Calculated properties

r2SCAN run on orthorhombic Na2BaAgCd2P3 [C2221, No. 20] finished: total spin moment = 0.00 μB/formula unit
r2SCAN+rVV10 run on rhombohedral YThSbAs [R3m, No. 160] finished: magnetic moment = 0.00 μB per formula unit
r2SCAN run on cubic LaRuF6 [Fm-3m, No. 225] finished: magnetic moment = 0.00 μB/formula unit
PBE run on CaY2Sn2 [P4/mbm] finished: magnetic moment per formula unit = 0.00 μB